Computed values

B$_{5}$PBi$_{2}$Sb$_{2}$ (space group #44)
functional: PET-OMAD-S (machine-learned potential)
remark: without LO-TO splitting
highest Γ-point phonon frequency: 642 1/cm

YBS$_{3}$O$_{12}$ (space group #15)
functional: r2SCAN shifted to the HSE06 gap
real part of the refractive index for E ∥ b at 589 nm: 1.61
n (λ = 589 nm, E at 4° to a): 1.61
refractive index approximately perpendicular to (001) at a wavelength of 589 nm: 1.63

cesium lead zinc chloride Cs$_{2}$PbZnCl$_{6}$ (space group #225)
functional: hybrid DFT (HSE06)
calculated E$_{gap}$: 3.5 eV

Ti2FeRh2Sn2 (space group P-4m2)
functional: DFT (r2SCAN)
shear modulus: 59 GPa
Young's modulus: 156 GPa

I4/mcm W2B(001) on C2/m Al2O3(100)
functional: r2SCAN+rVV10 with HSE06 band edges
remark: this method failed a lab check: a barrier's change between two metals on one substrate
n-SBH: 1.79 eV
p-SBH: 4.85 eV

CaV(PO$_{4}$)$_{2}$ (space group #12)
functional: r2SCAN+U
B$_{0}$: 83 GPa

B2 YRh (space group Pm-3m), (111) surface, ending in Rh over Y and, on the other side, ending in Y over Rh
functional: DFT (r2SCAN)
average surface formation energy: 1.58 J m-2
half the trace of the mean surface stress tensor (tensile positive): 2.2 N/m

AlB2-type vanadium diboride (space group #191), Al incorporated on the B sublattice (Al$_\text{B}$), 1/16 substitution
functional: DFT-PBEsol
electronic density of states near the Fermi level (within about 0.4 eV): 0.402 states/eV per atom

niobium cobalt nickel boride NbCoNiB$_{2}$ (space group #119)
functional: DFT (r2SCAN)
Nb 4d partial density of states at the Fermi level per eV per Nb atom: 0.66
Co 3d partial density of states at the Fermi level per eV per Co atom: 0.65
Ni 3d partial density of states at the Fermi level per eV per Ni atom: 0.39
B 2p partial density of states at the Fermi level per eV per B atom: 0.12

YbHg(100) (Pm$\bar{3}$m)/KLaO$_{2}$(10$\bar{1}$4) (R$\bar{3}$m)
functional: r2SCAN+rVV10
remark: this method failed a lab check: work of separation
W$_{sep}$: 1.16 J m-2

alpha-Na$_{2}$PtO$_{3}$
functional: DFT (r2SCAN)
E$_{coh}$ (SOC): 3.98 eV per atom

barium tantalum arsenide Ba$_{2}$TaAs$_{3}$ (space group #63)
functional: hybrid DFT (HSE06)
calculated E$_{gap}$: 0.0 eV

BaFe$_{2}$(P$_{2}$O$_{7}$)$_{2}$ (space group #2), T = 600 K
functional: r2SCAN+U
50% quantile of the κ$_{L}$-weighted phonon frequency distribution: 70 1/cm
90% quantile of the κ$_{L}$-weighted phonon frequency distribution: 294 1/cm

Sr$_{4}$Bi$_{4}$Mn$_{2}$Nb$_{4}$O$_{23}$ (space group #12)
functional: r2SCAN+U
main component V$_{zz}$ of the EFG tensor at Sr: 2.81 ×10²¹ V/m²
asymmetry parameter η of the Sr EFG tensor: 0.58
absolute value of eQV_zz/h at the strontium nucleus: 20.7 MHz
highest nuclear quadrupole resonance frequency of strontium: 3.35 MHz
main component V$_{zz}$ of the EFG tensor at Bi: -39.8 ×10²¹ V/m²
asymmetry parameter η of the Bi EFG tensor: 0.24

bismuth rhodium selenide BiRhSe (space group #198)
functional: DFT (r2SCAN)
avg. Bader charge (Bi): 0.64 e
avg. Bader charge (Rh): -0.15 e
avg. Bader charge (Se): -0.49 e

YCo$_{2}$Ag intermetallic (space group #123), fixed ScCo$_{2}$Ag cell
functional: MACE-MPA-0 (machine-learned potential)
lowest optical-branch frequency at the BZ center (negative for an imaginary mode): 113.0 1/cm